DFT results

Calculations on tetragonal La2Pd2O5 (P42/m, #84) with DFT-r2SCAN yield a unit cell volume (Z = 2) of 253.3 Å³.
Calculations on monoclinic Mg4HfSnO8 (P2/m, #10) with DFT-PBEsol yield a unit cell volume of 156.5 Å³, a number of formula units Z of 1 and a volume per atom of 11.18 Å³.
Calculations on orthorhombic BeScAlS4 (Pnma, #62) with r2SCANh yield a unit cell volume (Z = 4) of 507.9 Å³ and a volume per atom of 18.14 Å³.
Calculations on beta-quartz germanium(IV) oxide (P6222, #180) with rev-vdW-DF2 yield a unit cell volume (9 atoms) of 150.1 Å³.
With PBE+D3(BJ), we obtain for B3N2P (Amm2) a unit cell volume of 265.1 Å³ and a number of formula units Z of 4.
With DFT-HSE06, we obtain for orthorhombic TaNbN2 (Pmma, #51) a unit cell volume of 83.77 Å³, a number of formula units Z of 2 and a volume per atom of 10.47 Å³.
With r2SCAN+SOC, we obtain for monoclinic Rb2Pb2S3 (C2/m, #12) a unit cell volume of 467.5 Å³ and a number of atoms in the cell of 14.
Calculations on cubic K3P (tripotassium phosphide) (Fm-3m, #225) with r2SCAN+rVV10 yield a unit cell volume (Z = 4) of 480.2 Å³.
Calculations on monoclinic Ga5AlSbAs5 (P2, #3) with MACE-MPA-0+D3(BJ) (machine-learned potential) yield a unit cell volume (12 atoms) of 284.2 Å³.
Calculations on monoclinic Mg3CdHg2S6 (C2/m, #12) with DFT (LDA) yield a unit cell volume (Z = 2) of 548.1 Å³.
Calculations on monoclinic Ru3CoCu6Al2 (Cm, #8) with DFT-r2SCAN (remark: doubtful) yield a unit cell volume of 297.9 Å³ and a number of atoms in the cell of 24.
Calculations on monoclinic Al2AsSb (Cm, #8) with PET-OMat-S (machine-learned potential) yield a unit cell volume (8 atoms) of 214.5 Å³ and a volume per atom of 26.81 Å³.
With DFT-PBEsol, we obtain for MgGa2O4 (R3m) a unit cell volume (hexagonal axes, Z = 6) of 432.3 Å³ and a volume per atom of 10.29 Å³.
Calculations on Hg4S3Se (P3m1) with DFT-PBE yield a unit cell volume of 223.8 Å³ and a number of formula units Z of 1.
With DFT-HSE06, we obtain for cubic NaLi2Sb (Fm-3m, #225) a unit cell volume (Z = 4) of 314.1 Å³.
With DFT-HSE06, we obtain for HgSc2O4 (Fd-3m) a unit cell volume of 743.1 Å³ and a number of formula units Z of 8.
With DFT-PBEsol, we obtain for tetragonal SrGeN (P4/nmm, #129) a unit cell volume of 108.5 Å³, a number of atoms in the cell of 6 and a volume per atom of 18.08 Å³.
With DFT-r2SCAN, we obtain for trigonal PtAu6Zn10 (P-31m, #162) a unit cell volume (17 atoms) of 267.8 Å³.
With DFT-r2SCAN, we obtain for orthorhombic Ti7CoCu8 (Pmm2, #25) a unit cell volume of 219.8 Å³, a number of atoms in the cell of 16 and a volume per atom of 13.74 Å³.
Calculations on cubic Pd3Hf (Pm-3m, #221) with DFT-r2SCAN yield a unit cell volume of 62.98 Å³, a number of formula units Z of 1 and a volume per atom of 15.74 Å³.
With r2SCAN+rVV10, we obtain for CoNb4S8 (P63/mmc) a unit cell volume of 455.8 Å³ and a number of formula units Z of 2.
With DFT-HSE06, we obtain for cristobalite-like boron orthophosphate a unit cell volume (Z = 2) of 128.6 Å³.
With r2SCAN+rVV10, we obtain for monoclinic V2F9 (P21/c, #14) a unit cell volume of 552.6 Å³ and a number of formula units Z of 4.
Calculations on MgHgBi (F-43m) with r2SCAN+D3(BJ) yield a unit cell volume (Z = 4) of 333.5 Å³.
With DFT-r2SCAN, we obtain for orthorhombic LaIrIn2 (Cmcm, #63) a unit cell volume of 391.4 Å³ and a number of atoms in the cell of 16.
Calculations on tetragonal Ba2HfS2Te2 (I4/mmm, #139) with DFT (LDA) yield a unit cell volume (14 atoms) of 408.0 Å³.
With DFT-PBEsol, we obtain for wurtzite cadmium(II) selenide a unit cell volume of 113.0 Å³, a number of atoms in the cell of 4 and a volume per atom of 28.25 Å³.
Calculations on orthorhombic Na2CaCl4 (Pbam, #55) with r2SCAN+rVV10 yield a unit cell volume of 338.5 Å³ and a number of atoms in the cell of 14.
With DFT-r2SCAN, we obtain for orthorhombic Rb2CdZn2Se4 (Ibam, #72) a unit cell volume (Z = 4) of 1034 Å³.
With DFT-r2SCAN, we obtain for tetragonal KFeI4 (P4/nbm, #125) a unit cell volume (12 atoms) of 523.3 Å³.
Calculations on TiMoSi2 (P4/mbm) with DFT-r2SCAN yield a unit cell volume of 1151 Å³, a number of formula units Z of 20 and a volume per atom of 14.39 Å³.
With r2SCAN+rVV10, we obtain for monoclinic MgAl2TeSe3 (Cm, #8) a unit cell volume (Z = 2) of 373.0 Å³.